compound & space group & case & functional & result \\
\hline
tetragonal Cr8Co & I4/mmm & -1.2% [100] uniaxial strain & GGA-PBEsol & electronic DOS in a window of about ±0.2 eV centered on the Fermi energy 0.996 states/eV per atom; spin polarisation in the vicinity of the Fermi level 13.39 %; largest on-site spin moment 1.279 Bohr magnetons; E_strain 1.830 meV/atom; longitudinal stress in uniaxial tension (+) or compression (−) -4.338 GPa \\
tetragonal Pd5SnSe2 & I4/mmm & biaxially strained by +1.5% in the (001) plane & rev-vdW-DF2 & electronic DOS in a window of about ±0.2 eV centered on the Fermi energy 0.474 states/eV per atom \\
PtAl3 & R-3m & - & r²SCAN & electronic DOS in a window of about ±0.2 eV centered on the Fermi energy 0.258 states/eV per atom; avg. Fermi velocity v_F 7.734 10⁵ m/s \\
Zn3Ir & I4/mmm & on the lattice of Zn3Al & r²SCAN & electronic DOS in a window of about ±0.2 eV centered on the Fermi energy 0.374 states/eV per atom; avg. Fermi velocity v_F 6.964 10⁵ m/s; Drude ħω_p (rms average over x, y and z) 5.924 eV; ω_p (basal plane) 5.585 eV; free-carrier plasma energy in the c direction 6.549 eV; direction-averaged ρλ 10.43 10⁻¹⁶ Ω m² \\
MgHf3N4 & Pm-3m & - & rSCAN & electronic DOS in a window of about ±0.2 eV centered on the Fermi energy 0.145 states/eV per atom \\
tetragonal VAu5Ag2 & I4/mmm & - & HSE & electronic DOS in a window of about ±0.2 eV centered on the Fermi energy 0.255 states/eV per atom; spin polarisation in the vicinity of the Fermi level 7.33 %; largest on-site spin moment 2.533 Bohr magnetons \\
CsCl-type RhIn & Pm-3m & -1.5% biaxial strain in the (001) plane & LDA & electronic DOS in a window of about ±0.2 eV centered on the Fermi energy 0.418 states/eV per atom; avg. Fermi velocity v_F 4.998 10⁵ m/s \\
half-Heusler MnCoTe & - & -3% [111] uniaxial strain & optB86b-vdW+SOC & electronic DOS in a window of about ±0.2 eV centered on the Fermi energy 0.437 states/eV per atom; largest on-site spin moment 3.445 Bohr magnetons; magnitude of the largest atomic orbital magnetic moment 0.028 Bohr magnetons \\